DFT results

Pt3PdSe8 (R-3m); r2SCAN+D3(BJ); conventional cell volume (hexagonal axes, Z = 3): 805.1 Å³
Ni2Ru7 (Immm); GGA-PBEsol; conventional cell volume (18 atoms): 230.4 Å³
RbCsAu4P2 (I-4m2); AM05; conventional cell volume: 522.1 Å³; number of formula units Z: 2; volume per atom: 32.63 Å³
silicon disulfide (P3_221); DFT-LDA; conventional cell volume: 181.7 Å³; number of formula units Z: 3
VCo4Al3 (P4/mmm); DFT-LDA (remark: doubtful); conventional cell volume: 87.56 Å³; number of formula units Z: 1
nitratine (sodium nitrate); r²SCAN; conventional cell volume (hexagonal axes): 365.4 Å³; number of atoms in the cell: 30
K3TlF4 (Pm-3m); HSE; conventional cell volume (8 atoms): 162.4 Å³; volume per atom: 20.30 Å³
CsCoS2 (R3m); MACE-MPA-0 (machine-learned potential); conventional cell volume (hexagonal axes): 253.5 Å³; number of atoms in the cell: 12
KBa5BiZn3Ge5O21 (P2_1); r2SCAN+U; conventional cell volume (72 atoms): 1197 Å³
CeIr2Si2 (I4/mmm); PET-OMat-S (machine-learned potential); conventional cell volume: 170.5 Å³; number of formula units Z: 2
Sn3Ge2Si3 (P3m1); HSE; conventional cell volume (8 atoms): 207.5 Å³; volume per atom: 25.94 Å³
Li2MgCdAs2 (P-4m2); r²SCAN; conventional cell volume (6 atoms): 120.3 Å³
Y2Sc2O (P4/mmm); MACE-MPA-0 (machine-learned potential); conventional cell volume: 109.5 Å³; number of formula units Z: 1; volume per atom: 21.89 Å³
LiPdH (P4mm); r²SCAN; conventional cell volume (Z = 2): 58.80 Å³; volume per atom: 9.800 Å³
Zn3In2Si3N8 (Pm); GGA-PBEsol; conventional cell volume: 184.9 Å³; number of atoms in the cell: 16; volume per atom: 11.55 Å³
TaInB4 (Pmmm); GGA-PBE; conventional cell volume (Z = 1): 61.77 Å³; volume per atom: 10.30 Å³